DFT (r2SCAN) predicts that cubic BiLaNi in F-43m has a conduction-band Fröhlich electron–phonon coupling constant of 0.153, a polaron binding energy E_pol (electron) of 2.5 meV, an electron-polaron mass m_pol of 0.55 m_0, a Fröhlich α (holes) of 0.109, a binding energy of the hole polaron of 1.8 meV and a polaron effective mass mp* (holes) of 0.35 m_0.

DFT (r2SCAN) gives rhombohedral Ba2O6SrW in R-3 a conduction-band Fröhlich electron–phonon coupling constant of 3.23, a polaron binding energy E_pol (electron) of 190 meV, an electron-polaron mass m_pol of 1.9 m_0 and a mean energy of the longitudinal polar phonons of 56 meV.

DFT (r2SCAN) predicts that monoclinic O2Sc in C2/m has a conduction-band Fröhlich electron–phonon coupling constant of 2.77, a polaron binding energy E_pol (electron) of 227 meV and a mean energy of the longitudinal polar phonons of 79 meV.

DFT (r2SCAN) predicts that tetragonal AsCa4NSe in I4mm has a conduction-band Fröhlich electron–phonon coupling constant of 1.49, a polaron binding energy E_pol (electron) of 51 meV, an electron-polaron mass m_pol of 0.54 m_0, a Fröhlich α (holes) of 1.75, a binding energy of the hole polaron of 60 meV and a polaron effective mass mp* (holes) of 0.86 m_0.

DFT (r2SCAN) predicts that K2Mg(CO3)2 in R-3m has a conduction-band Fröhlich electron–phonon coupling constant of 4.28, a polaron binding energy E_pol (electron) of 262 meV, an electron-polaron mass m_pol of 3.2 m_0, a Fröhlich α (holes) of 6.29 and a mean energy of the longitudinal polar phonons of 58 meV.

r²SCAN+rVV10 and r²SCAN predicts that trigonal ordered Mg0.5Zn0.5Te in P3m1 has a conduction-band Fröhlich electron–phonon coupling constant of 0.383, a polaron binding energy E_pol (electron) of 11 meV, an electron-polaron mass m_pol of 0.15 m_0, a Fröhlich α (holes) of 0.870, a binding energy of the hole polaron of 26 meV and a polaron effective mass mp* (holes) of 1.1 m_0.

DFT (r2SCAN) predicts that ilmenite-type BiNaO3 has a conduction-band Fröhlich electron–phonon coupling constant of 1.45, a polaron binding energy E_pol (electron) of 83 meV, an electron-polaron mass m_pol of 0.51 m_0 and a mean energy of the longitudinal polar phonons of 57 meV.

DFT (r2SCAN) gives rhombohedral CaO3Zr in R3c a conduction-band Fröhlich electron–phonon coupling constant of 4.25, a polaron binding energy E_pol (electron) of 363 meV, a Fröhlich α (holes) of 4.66, a binding energy of the hole polaron of 399 meV and a mean energy of the longitudinal polar phonons of 80 meV.

DFT (r2SCAN) gives orthorhombic B3O6Y in Ibam a conduction-band Fröhlich electron–phonon coupling constant of 2.99, a polaron binding energy E_pol (electron) of 244 meV, an electron-polaron mass m_pol of 2.0 m_0, a Fröhlich α (holes) of 5.02, a binding energy of the hole polaron of 421 meV and a mean energy of the longitudinal polar phonons of 79 meV.

DFT (r2SCAN) predicts that Ag2CdSiS4 in Pmn21 has a conduction-band Fröhlich electron–phonon coupling constant of 0.612, a polaron binding energy E_pol (electron) of 19 meV, an electron-polaron mass m_pol of 0.25 m_0, a Fröhlich α (holes) of 1.32, a binding energy of the hole polaron of 42 meV and a polaron effective mass mp* (holes) of 1.3 m_0.

DFT (r2SCAN) gives tetragonal Ga2O6Sr3 in I4/mmm a conduction-band Fröhlich electron–phonon coupling constant of 1.94, a polaron binding energy E_pol (electron) of 118 meV, an electron-polaron mass m_pol of 0.58 m_0 and a mean energy of the longitudinal polar phonons of 60 meV.

DFT (r2SCAN) gives zinc-blende BeO a conduction-band Fröhlich electron–phonon coupling constant of 1.34, a polaron binding energy E_pol (electron) of 187 meV, an electron-polaron mass m_pol of 0.61 m_0, a Fröhlich α (holes) of 2.49, a binding energy of the hole polaron of 353 meV and a polaron effective mass mp* (holes) of 2.9 m_0.

r²SCAN+rVV10 and r²SCAN predicts that Ba2InGaS5 in Cmc21 has a conduction-band Fröhlich electron–phonon coupling constant of 2.27, a polaron binding energy E_pol (electron) of 63 meV, an electron-polaron mass m_pol of 0.98 m_0, a Fröhlich α (holes) of 2.89, a binding energy of the hole polaron of 82 meV and a polaron effective mass mp* (holes) of 2.3 m_0.

DFT (r2SCAN) predicts that Bi3InO6 in R-3 has a conduction-band Fröhlich electron–phonon coupling constant of 2.50, a polaron binding energy E_pol (electron) of 133 meV and a mean energy of the longitudinal polar phonons of 51 meV.

DFT (r2SCAN) predicts that monoclinic AsAuO4 in C2/c has a conduction-band Fröhlich electron–phonon coupling constant of 2.15, a polaron binding energy E_pol (electron) of 152 meV, a Fröhlich α (holes) of 2.15 and a binding energy of the hole polaron of 151 meV.

DFT (r2SCAN) gives orthorhombic FNbO4Zr in P2221 a conduction-band Fröhlich electron–phonon coupling constant of 4.07, a polaron binding energy E_pol (electron) of 321 meV, a Fröhlich α (holes) of 4.04, a binding energy of the hole polaron of 317 meV, a polaron effective mass mp* (holes) of 6.5 m_0 and a mean energy of the longitudinal polar phonons of 74 meV.

DFT (r2SCAN) gives Ba2GeO4 in Pnma a conduction-band Fröhlich electron–phonon coupling constant of 3.14, a polaron binding energy E_pol (electron) of 142 meV, an electron-polaron mass m_pol of 1.0 m_0, a Fröhlich α (holes) of 5.98 and a mean energy of the longitudinal polar phonons of 43 meV.

DFT (r2SCAN) predicts that rhombohedral BO2Rb in R-3c has a conduction-band Fröhlich electron–phonon coupling constant of 3.90, a polaron binding energy E_pol (electron) of 150 meV, an electron-polaron mass m_pol of 1.4 m_0 and a mean energy of the longitudinal polar phonons of 36 meV.

DFT (r2SCAN) gives trigonal CaO8Zn7 in P3m1 a conduction-band Fröhlich electron–phonon coupling constant of 0.878, a polaron binding energy E_pol (electron) of 61 meV, an electron-polaron mass m_pol of 0.27 m_0, a Fröhlich α (holes) of 2.68, a binding energy of the hole polaron of 191 meV and a polaron effective mass mp* (holes) of 4.2 m_0.

r²SCAN+rVV10 and r²SCAN predicts that monoclinic As3Cs6In in P21/m has a conduction-band Fröhlich electron–phonon coupling constant of 1.29, a polaron binding energy E_pol (electron) of 18 meV, an electron-polaron mass m_pol of 0.36 m_0 and a mean energy of the longitudinal polar phonons of 14 meV.

DFT (r2SCAN) gives trigonal CsO8P2Sb in P-3 a conduction-band Fröhlich electron–phonon coupling constant of 4.72, a polaron binding energy E_pol (electron) of 218 meV, an electron-polaron mass m_pol of 3.7 m_0, a Fröhlich α (holes) of 8.21 and a mean energy of the longitudinal polar phonons of 44 meV.

DFT (r2SCAN) gives monoclinic AgBiC2O6 in C2/c a conduction-band Fröhlich electron–phonon coupling constant of 4.94, a polaron binding energy E_pol (electron) of 211 meV, a Fröhlich α (holes) of 7.98 and a mean energy of the longitudinal polar phonons of 41 meV.

DFT (r2SCAN) predicts that tetragonal N2TiZn in I-42d has a conduction-band Fröhlich electron–phonon coupling constant of 0.723, a polaron binding energy E_pol (electron) of 64 meV, an electron-polaron mass m_pol of 0.84 m_0, a Fröhlich α (holes) of 0.864, a binding energy of the hole polaron of 76 meV and a polaron effective mass mp* (holes) of 1.2 m_0.

DFT (r2SCAN) gives monoclinic Al22Mg7O40 in Cm a conduction-band Fröhlich electron–phonon coupling constant of 2.33, a polaron binding energy E_pol (electron) of 237 meV, an electron-polaron mass m_pol of 1.2 m_0, a Fröhlich α (holes) of 7.23 and a mean energy of the longitudinal polar phonons of 98 meV.